Calculated properties

At the DFT (PBEsol) level, monoclinic Al₄GaNPAs₃ (space group Cm) shows a lowest zone-centre optic mode frequency (negative when imaginary) of 71.36 1/cm. At the Stillinger-Weber (force field) level, rhombohedral Hg₂Zn₂S₃Se (space group R3m) (remark: without LO-TO splitting) shows a top zone-centre optical mode of 428 1/cm. According to optPBE-vdW, La3LuCu4O4 (space group I4mm) has a cell volume per atom of 19.4 Å³ per atom. At the DFT (r2SCAN) level, orthorhombic Sr₂CuRhO₅ (space group Cmc2₁) shows a K_0 of 100 GPa. At the r²SCAN+rVV10 level, Gd2TeS2 (space group P-3m1) (at 600 K) shows a frequency at which the normalised accumulated lattice thermal conductivity for 100 nm crystallites reaches 50% of 57 1/cm and a frequency at which the normalised accumulated lattice thermal conductivity for 100 nm crystallites reaches 90% of 120 1/cm. According to r²SCAN+U, a random mixed crystal of LaV₀.₅Sc₀.₅O₃ (space group Pnma) has a mean abs. μ_spin in V spheres of 1.50 μ_B. At the DFT (r2SCAN) level, the (201) face of orthorhombic IrGe₂ (space group Cmce) shows a WF of 4.85 eV. According to hybrid DFT (HSE06), Pr on Ca's site in Ca3Al2Si3O12 (space group Ia-3d) (remark: 4f levels left out) has a (0/+1) thermodynamic transition level above the valence band edge of 5.81 eV, a donor ionization energy (0/+1) of 1.26 eV, an acceptor ionization energy (-1/0) of 7.05 eV and a (-1/0) thermodynamic transition level below the conduction band edge of 0.01 eV.